Simulation summary

double perovskite Ba2LuSbO6, 600 K by r2SCAN => frequency below which heat is carried (50%) 74 cm-1, frequency below which heat is carried (90%) 209 cm-1
Ti2MoC3 in Pnma by r2SCAN => nearest neighbours (Mo–C) 2.08 Å, nearest neighbours (Ti–C) 2.14 Å
Te2SO7 in Pmn2_1, V_O center, at (0, 0.06, 0.91), Wyckoff 2a by r²SCAN+rVV10 with HSE06 band edges (remark: further charges may be stable; The perfect crystal gains by a distortion that a defect or a carrier set off in another calculation, so it is probably unstable at 0 K, and these numbers are for the undistorted form) => transition level above valence band (+2/0) 1.73 eV, transition level below conduction band (+2/0) 2.73 eV
W2SiGe in Cmmm by HSE12 => theoretical band gap 0.0 eV
(100) MnNi3 surface in I4/mmm, 5.2 Å thick film by BEEF-vdW (remark: not the ground state) => net moment 1.4 μB/atom
BaPBiO6 in P312 by AM05 => energy of formation -1.8 eV/atom
AgBiSnS3 in P2_1/m by r²SCAN shifted to the HSE06 gap + spin-orbit coupling => refractive index at long wavelengths 3.58, electronic permittivity 12.8, refractive index at 589 nm 4.22, birefringence at long wavelengths 0.446, birefringence at 589 nm 0.889, onset of direct absorption at 1 per μm 1.32 eV
La4NiGa3 in Pmm2 by r2SCAN => theoretical band gap 0.0 eV
CaSeO4 in Cmce, neutral V_Se center, selenium chemical potential at its upper limit by r2SCAN => change of net moment 0.0 μB
Ba2CaAl2As4 in C2/m, Pm on Ca's site, in the growth that favours it most by r²SCAN+rVV10 with HSE06 band edges => formation energy with Fermi level in mid gap 0.01 eV
C11H11NOS2 in P-1 by r²SCAN+rVV10 => elastic constant (C44) 5.6 GPa, elastic constant (C55) 8.2 GPa, elastic constant (C66) 7.4 GPa, elastic constant (C14) 2.9 GPa, elastic constant (C15) -7.7 GPa, elastic constant (C16) -4.5 GPa
La2RhRuO8 in P-1 by r2SCAN => field gradient Vzz (Ru) 13.8 ×10²¹ V/m², field gradient's asymmetry (Ru) 0.79, quadrupole coupling size (Ru) 153 MHz, highest NQR line (Ru) 42.0 MHz
MgSb2 in Pna21 by r²SCAN+rVV10 => theoretical least direct gap 1.41 eV
Sc2Te in P63mc by r2SCAN => lowest optical phonon at the zone centre (negative if imaginary) 52.11 cm⁻¹
LiH3F4 in R-3c by r2SCAN => hole mass (in the ab plane) 8.1 m_e, hole mass (along c) 3.0 m_e
(001) Sc2Nb2F13 surface in P-1, same orientation, cut at a different position by r2SCAN => surface energy 0.6 J/m2